Computed values

1. TiRhCoGe in R3m, No. 160: SevenNet-l3i5 (machine-learned potential) unit cell volume (hexagonal axes, Z = 3) 163.4 Å³
2. HgGaSSe in P-6m2, No. 187: r²SCAN+D3(BJ) volume of the conventional unit cell 213.0 Å³, number of formula units Z 2
3. ordered Si0.5Ge0.5Cl2 in Pmn2_1, No. 31: LDA unit cell volume (12 atoms) 307.1 Å³
4. CrIr2Ag in P4/mmm, No. 123: r2SCAN cell volume V (72 atoms) 1047 Å³, volume per atom 14.54 Å³
5. MgLa2FeO6 in C2/m: PET-OMat-S (machine-learned potential) cell volume (Z = 2) 246.5 Å³, volume per atom 12.32 Å³
6. rutile-type WO2: PBE volume of the unit cell (Z = 2) 67.75 Å³
7. cubic CaTiO3 in Pm-3m, No. 221: AM05 unit cell volume (5 atoms) 57.11 Å³
8. GeO2 in I4_1/amd, No. 141: LDA volume of the conventional unit cell (12 atoms) 121.5 Å³
9. ThGe2 in I4_1/amd, No. 141: PBEsol volume of the unit cell (12 atoms) 266.7 Å³
10. ZnSe in P-3m1: r²SCAN+rVV10 conventional cell volume (4 atoms) 92.12 Å³
11. Be4TeSe3 in I-42m, No. 121: r2SCAN cell volume 295.8 Å³, number of formula units Z 2
12. K4LiCuAsSb in Cm, No. 8: r2SCAN unit cell volume 502.2 Å³, number of formula units Z 2